DFT results

## Heusler Ni2CuSb
PET-OMat-S (machine-learned potential) results
unit cell volume: 213.8 Å³
number of atoms in the cell: 16

## In4AlN3P2 (Cm)
DFT (PBEsol) results
unit cell volume: 351.9 Å³
number of formula units Z: 2